Computed values

DFT-r2SCAN gives PdAg4Au5 in P-1 a resistivity–mean free path product along the worst axis of 11.0 ×10⁻¹⁶ Ω m².
DFT-r2SCAN predicts that Pt₂Ag₃Au₄ in C2/m has a bulk modulus B of 155 GPa.